First-principles data

Crystal	Space group	Case	Theory	Remark	Result
C9H4ClErN2O8	P-1, triclinic	-	r²SCAN+rVV10	-	valence-band density-of-states effective mass 14 m_e; effective DOS Nv (T = 300 K) 1.4e+21 per cm³; energy separation between the two highest valence bands 0.00 eV
AuInAg	R-3m, rhombohedral	-	MACE-MPA-0 (machine-learned potential)	without LO-TO splitting	top zone-centre optical mode 133 cm⁻¹
La2TiPt3Ga4	P-4m2	-	r²SCAN	-	unscreened free-carrier plasma energy ħω_p 3.90 eV; minimum Drude plasma frequency over polarization directions 2.94 eV; lowest volume plasmon energy Ep 13.82 eV; quasi-static Q_LSPR (−ε1/ε2) at 633 nm 0.45; solar absorptance αs (opaque) 40 %; fraction of daylight transmitted by a 10-nm-thick film 31 %
Am2O2(CO3)	Cmcm, orthorhombic	-	r²SCAN	-	E_above_hull 0.0 meV atom⁻¹; crystal binding energy relative to isolated atoms 5.98 eV/atom; D_calc 8.98 g/cm3; formation enthalpy with spin-orbit coupling -2.702 eV/atom
KFeAlF6	C2/c, monoclinic	-	r²SCAN+U	-	zz component of the K electric-field-gradient tensor in its principal axis system -1.60 ×10²¹ V/m²; K quadrupolar asymmetry parameter ηQ 0.15; K quadrupolar coupling magnitude 2.33 MHz; highest K NQR frequency 1.17 MHz; zz component of the Fe electric-field-gradient tensor in its principal axis system 17.9 ×10²¹ V/m²; Fe quadrupolar asymmetry parameter ηQ 0.61
Heusler AgAuZn2	-	(110) face	r²SCAN	-	workfunction 4.72 eV
ordered ZnSe0.25S0.75	I-42m, tetragonal	temperature: 300	r²SCAN	-	maximum directional lattice thermal conductivity at 300 K from the Boltzmann transport equation with r2SCAN 23.54 W/(m K); isotropic average of the lattice thermal conductivity tensor at 300 K without isotopic disorder (phonon Boltzmann equation, r2SCAN meta-GGA) 24.00 W/(m K); τ_4ph⁻¹/τ_tot⁻¹ for heat-carrying modes (r2SCAN-BTE, T = 300 K) 16.2 %; cutoff MFP giving half of the total lattice thermal conductivity at 300 K by the BTE with the r2SCAN meta-GGA 253.4 nm; κ_lat along the a axis at 300 K from the phonon Boltzmann equation in r2SCAN 22.09 W/(m K); κph(300 K) parallel to b from the Peierls–Boltzmann equation at the r²SCAN level 22.09 W/(m K)
SnSbF5	Cc, monoclinic	-	r²SCAN	-	second-order elastic constant C11 38.6 GPa; second-order elastic constant C12 4.8 GPa; second-order elastic constant C13 12.2 GPa; second-order elastic constant C22 26.2 GPa; second-order elastic constant C23 8.1 GPa; second-order elastic constant C33 34.0 GPa
NiPtSi2	P21/m, monoclinic	-	r²SCAN	-	average on-site harmonic force constant for nickel 139 N/m; average on-site harmonic force constant for platinum 203 N/m; average on-site harmonic force constant for silicon 164 N/m
In4GaAs4Sb	Imm2, orthorhombic	neutral As vacancy (site 2 of 4), 30-atom cell	r²SCAN	-	average outward relaxation of the first-neighbor shell around the defect -0.185 Å; maximum host-atom displacement 0.847 Å
MnFeSe2	P-4m2	at 300 K	r²SCAN+rVV10	-	cubic anharmonic force as a percentage of the harmonic force at classical thermal displacements 21; % of heat-carrying phonon scattering from 4ph processes 16; percentage of κ_lat carried by phonon coherences 1
Ti4AuC2Bi	P-6m2	-	r²SCAN	-	Re εr at 633 nm wavelength -4.3; imaginary permittivity ε″ at 633 nm 19